| compound | space group | method | remark | total magnetic moment per formula unit [μB] |
|---|---|---|---|---|
| Cr2F5 (chromium(II,III) fluoride) | C2/c | r2SCAN+U+rVV10 | - | 0.00 |
| Li6BeO4 (lithium beryllium oxide) | P6_3mc | r2SCAN | - | 0.00 |
| CaYTe2 | P4/mmm | r2SCAN | - | 0.00 |
| TiIF3 | P4/nmm | r2SCAN+D4 | - | 0.00 |
| Cr2RhO4 (chromium rhodium oxide) | Fd-3m | r2SCAN+U | - | 3.00 |
| HfVO4 (hafnium vanadium oxide) | Pmn2_1 | PBE | another spin order may be lower | 1.00 |
| Fe-Ga compound Fe4Ga | I4/m | N12 | - | 8.52 |
| Mn-Ir compound MnIr5 | P2/m | PBEsol | other calculations of this phase find no net moment | 1.81 |